Computed values

| Compound | Symmetry | Theory | Result |
|---|---|---|---|
| YO(NO3) | Pcca, orthorhombic | r2SCAN+D4 | unit cell volume (Z = 4) 276.0 Å³ |
| LaTaO4 | Cmc21, orthorhombic | DFT (r2SCAN) | volume of the conventional unit cell 328.6 Å³; number of atoms in the cell 24 |
| C15 ScIr2 | Fd-3m, cubic | DFT (PBEsol) | unit-cell volume (Z = 8) 392.9 Å³ |
| LaBi2O4I | P4/mmm | DFT (PBEsol) | cell volume V 152.4 Å³; number of atoms in the cell 8 |